Compound  Space group  Case  Theory  Remark  Result
Al<sub>3</sub>NiTi<sub>2</sub>  R-3m, #166  -  hybrid DFT (HSE06)  -  volume 14.7 Å³ per atom
HgPb<sub>4</sub>S<sub>3</sub>Se<sub>2</sub>  I4mm, #107  -  PET-OMat-S (machine-learned potential)  -  lowest optical phonon at the zone centre (negative if imaginary) 12.11 cm⁻¹
Ni2 Ru1 U1  P4/mmm, #123  -  DFT (r2SCAN)  -  states at the Fermi level 0.42 per eV per atom
Mo  -  film with its surfaces parallel to the (001) planes, about 8 Å thick, with Fe for the outermost Mo  DFT-PBEsol  -  work function 4.50 eV
Zn4V2O9  P21  holes  r2SCAN + spin-orbit coupling  -  Seebeck coefficient at 300 K (doping 1e+18 per cm³) 684 μV/K; Seebeck coefficient at 300 K (doping 1e+19 per cm³) 486 μV/K; Seebeck coefficient at 300 K (doping 1e+20 per cm³) 288 μV/K; Seebeck coefficient at 300 K (doping 1e+21 per cm³) 101 μV/K
CH<sub>3</sub>Cl<sub>3</sub>Sn  Pnma, #62  -  r2SCAN+D3(BJ)  doubtful  hole mass (harmonic mean over directions) 1.425 m_e
Au1 Te4 Y5  I4/m, #87  -  r2SCAN+rVV10  -  colour CIELAB (L*) 62; colour CIELAB (a*) 5; colour CIELAB (b*) 7; colour CIELAB (C*) 9
CuAu-ordered AlAs<sub>2</sub>In  -  -  r2SCAN+rVV10  -  rms displacement along one axis at 0 K (In) 0.041 Å; rms displacement along one axis at 0 K (Al) 0.053 Å; rms displacement along one axis at 0 K (As) 0.042 Å
Al<sub>5</sub>NbNi<sub>2</sub>  I4/mmm, #139  -  DFT (r2SCAN)  -  shear modulus 97.7 GPa; Young's modulus 240 GPa; Poisson ratio 0.23; density 5.19 g/cm³; hydrostatic bulk modulus 149 GPa; universal anisotropy index 0.14
Br<sub>4</sub>GaK<sub>2</sub>Na  P2/m, #10  -  r2SCAN+rVV10  -  mean Bader charge (K) 0.83 e; mean Bader charge (Na) 0.88 e; mean Bader charge (Ga) 0.66 e; mean Bader charge (Br) -0.80 e
S<sub>7</sub>SeSn<sub>3</sub>Zr  P3m1, #156  -  rVV10  -  energy of formation -0.77 eV per atom
BeCdSi2As4  I-4  -  Boltzmann equation in r2SCAN  -  share of the lattice thermal conductivity that is tunnelling between modes at 300 K by the Boltzmann equation in r2SCAN 0.34 %; ratio of the best direction's lattice thermal conductivity to the worst's at 300 K by the Boltzmann equation in r2SCAN 1.23; lattice thermal conductivity in its worst direction at 300 K by the Boltzmann equation in r2SCAN 14.47 W/(m K); mean width of the phonons, as a share of their frequency, at 300 K by the Boltzmann equation in r2SCAN 0.51 %; mean lattice thermal conductivity in r2SCAN at 300 K 16.7 W/(m K)
NpMn2Ge2  I4/mmm  -  DFT (r2SCAN)  -  permittivity at 633 nm (ε1) 5.5; permittivity at 633 nm (ε2) 19
Fe<sub>6</sub>Ga<sub>4</sub>Ir<sub>3</sub>Mn<sub>3</sub>  Cm, #8  -  DFT (r2SCAN)  -  shear modulus 67 GPa; Young's modulus 177 GPa
crystalline Mo3Pt on amorphous Al2O3 with 2 O/nm² between them  -  -  DFT (r2SCAN)  a learned potential made the glass  work function of the parted electrode 4.924 eV; unrelaxed work of separation 2.243 J/m²
Ba<sub>2</sub>SSe  R-3m, #166  -  r2SCAN+rVV10  -  rms displacement along one axis at 298 K (Ba) 0.101 Å; rms displacement along one axis at 298 K (Se) 0.105 Å; rms displacement along one axis at 298 K (S) 0.107 Å